Simulation summary

DFT-r2SCAN predicts that NaH [Fm-3m] has a unit cell volume of 109.2 Å³ and a number of atoms in the cell of 8.

MS-PBEl predicts that CaCu3B2 [P6/mmm] has a unit cell volume (6 atoms) of 72.49 Å³.